Calculated properties

[r2SCAN] rubidium tin telluride RbSnTe2 (space group No. 140): electronic density of states near the Fermi level (within about 0.2 eV) = 0.320 states/eV per atom
[BEEF-vdW] Hf2Pd3Ag intermetallic (space group No. 99), +1% uniaxial strain along [001]: electronic density of states near the Fermi level (within about 0.2 eV) = 0.392 states/eV per atom, elastic strain energy = 0.894 meV/atom, axial stress under uniaxial loading (tensile positive) = 1.516 GPa
[TM] ScSn intermetallic (space group No. 63): electronic density of states near the Fermi level (within about 0.2 eV) = 0.574 states/eV per atom, average band velocity magnitude at E_F = 4.391 10⁵ m/s
[r2SCAN] HfTa2Mn3 intermetallic, film with its surfaces parallel to the (110) planes, about 9 Å thick: electronic density of states near the Fermi level (within about 0.2 eV) = 0.704 states/eV per atom, spin polarization around the Fermi energy = -46.03 %, maximum spin magnetic moment on a single atom = 2.982 μ_B
[PBEsol] La3In2Ga intermetallic (space group No. 164): electronic density of states near the Fermi level (within about 0.2 eV) = 0.603 states/eV per atom, G_Hill = 23.07 GPa, polycrystalline Young's modulus (Hill) = 60.77 GPa, elastic stiffness coefficient c11 = 97.97 GPa, elastic stiffness coefficient c12 = 40.07 GPa, elastic stiffness coefficient c13 = 27.71 GPa
[r²SCAN+SOC] copper silicide Cu7Si (space group No. 225) (remark: doubtful: the k-mesh, or the interpolation on it, may be too coarse): electronic density of states near the Fermi level (within about 0.2 eV) = 0.254 states/eV per atom
[PBEsol] strontium tin lead silicide Sr2SnPbSi (space group No. 6), +1.2% biaxial strain in the (010) plane: electronic density of states near the Fermi level (within about 0.2 eV) = 0.462 states/eV per atom, elastic strain energy = 2.358 meV/atom, mean in-plane stress (negative in compression) = 0.917 GPa
[v2-sregTM] copper cobalt gallium selenide Cu2CoGaSe4 (space group No. 121): electronic density of states near the Fermi level (within about 0.2 eV) = 0.382 states/eV per atom, spin polarization around the Fermi energy = 53.81 %, maximum spin magnetic moment on a single atom = 2.019 μ_B